## hexagonal LiI
DFT-PBEsol results
conventional cell volume: 127.2 Å³
number of formula units Z: 2

## ZrCu2 in Cmcm
DFT-PBEsol results
unit cell volume: 181.5 Å³
number of formula units Z: 4
volume per atom: 15.12 Å³

## CaSb2 in Cmcm
MACE-MPA-0 (machine-learned potential) results
unit-cell volume (12 atoms): 346.2 Å³

## ZrF4 in Ccce
r²SCAN+rVV10 results
cell volume: 239.6 Å³
number of atoms in the cell: 20
volume per atom: 11.98 Å³

## PdF4 in Fdd2
rev-vdW-DF2 results
unit cell volume (Z = 8): 498.4 Å³

## Ca6MgHg2 in Immm
DFT-r2SCAN results
volume of the unit cell (Z = 4): 1224 Å³

## Ag2TaNbO6 in Amm2
SevenNet-0 (machine-learned potential) results
unit cell volume: 360.5 Å³
number of formula units Z: 2

## Y2Ga2Sn in Cmmm
DFT-r2SCAN results
volume of the unit cell (Z = 2): 232.3 Å³

## IrRhPt2O8 in Immm
MACE-MPA-0 (machine-learned potential) results
unit-cell volume: 267.9 Å³
number of atoms in the cell: 24
volume per atom: 11.16 Å³

## MoGaAs in P4/nmm
DFT-PBEsol results
unit cell volume (Z = 2): 92.53 Å³

## InC in Fm-3m
rSCAN results
volume of the unit cell: 109.1 Å³
number of formula units Z: 4

## pyrite-type ZnO2
DFT-PBEsol results
unit-cell volume: 116.0 Å³
number of formula units Z: 4